## orthorhombic ordered Ba$_{0.5}$Sr$_{0.5}$Hf$_{0.5}$Zr$_{0.5}$O$_3$ (Pmmm)
PBE results
unit-cell volume: 146.5 Å³
number of atoms in the cell: 10

## monoclinic zirconium titanium nitride ZrTi$_2$N$_3$ (C2/m)
r²SCAN results
unit cell volume (Z = 4): 251.4 Å³

## bcc V
PBE results
conventional cell volume (2 atoms): 26.95 Å³

## triclinic Pd$_6$P$_5$S$_7$ (P1)
r²SCAN results
cell volume V (Z = 2): 689.4 Å³

## Zn3CdO4 (P-43m)
PBEsol results
unit cell volume (8 atoms): 102.8 Å³

## orthorhombic SnGe$_3$O$_8$ (Cmmm)
PBEsol results
unit-cell volume: 242.9 Å³
number of formula units Z: 2
volume per atom: 10.12 Å³

## monoclinic lithium lead lutetium selenide LiPbLuSe$_3$ (C2/m)
r²SCAN results
conventional cell volume (Z = 4): 591.1 Å³
volume per atom: 24.63 Å³

## Sn5S2Se2Te (R3m)
LDA results
unit-cell volume (hexagonal axes, 30 atoms): 765.2 Å³
volume per atom: 25.51 Å³

## orthorhombic titanium hafnium oxide TiHfO$_4$ (Pmma)
MACE-MPA-0 (machine-learned potential) results
unit cell volume: 333.3 Å³
number of formula units Z: 2
volume per atom: 27.77 Å³

## hexagonal close-packed Li
r²SCAN results
unit cell volume (2 atoms): 42.18 Å³
volume per atom: 21.09 Å³

## monoclinic tin molybdenum telluride SnMoTe$_4$ (P2/m)
PET-OMAD-S (machine-learned potential) results
volume of the unit cell: 165.7 Å³
number of atoms in the cell: 6

## rocksalt MgS
PET-OMAD-S (machine-learned potential) results
unit cell volume (8 atoms): 138.8 Å³

## tetragonal ZrTiClF$_5$ (I4mm)
SevenNet-l3i5 (machine-learned potential) results
remark: not the ground state
unit-cell volume (Z = 2): 302.9 Å³

## hexagonal Li-Zn compound LiZn$_2$ (P6/mmm)
PBEsol results
volume of the conventional unit cell: 43.08 Å³
number of atoms in the cell: 3
volume per atom: 14.36 Å³

## VPt7 (Fm-3m)
optPBE-vdW results
unit cell volume (Z = 4): 499.5 Å³

## cubic manganese germanide Mn$_3$Ge (Pm$\bar{3}$m)
MACE-MPA-0 (machine-learned potential) results
unit cell volume: 49.11 Å³
number of atoms in the cell: 4
volume per atom: 12.28 Å³

## orthorhombic thulium manganese oxide TmMnO$_3$ (Pnma)
SevenNet-l3i5 (machine-learned potential) results
unit cell volume (Z = 4): 228.2 Å³
volume per atom: 11.41 Å³

## orthorhombic barium palladium selenide Ba$_2$PdSe (Cmcm)
r2SCAN+rVV10 results
unit cell volume (Z = 4): 536.5 Å³
volume per atom: 33.53 Å³

## Tl2GaCl3 (Immm)
r2SCAN+rVV10 results
volume of the conventional unit cell (Z = 2): 364.1 Å³

## Rb2WBr6 (Fm-3m)
PBEsol results
unit cell volume (36 atoms): 1107 Å³

## orthorhombic Ni-Au-Sn compound Ni$_2$AuSn (Cmcm)
PET-OMat-S (machine-learned potential) results
cell volume (Z = 4): 237.6 Å³
volume per atom: 14.85 Å³

## orthorhombic ordered SnS$_{1.5}$Se$_{0.5}$ (Imm2)
MACE-MPA-0 (machine-learned potential) results
unit cell volume: 596.4 Å³
number of atoms in the cell: 24

## monoclinic barium tin sulfide Ba$_5$SnS$_6$ (C2/m)
PBEsol results
unit-cell volume (Z = 2): 730.8 Å³

## KVF2Cl2 (P4/mmm)
PBEsol results
unit cell volume: 118.5 Å³
number of formula units Z: 1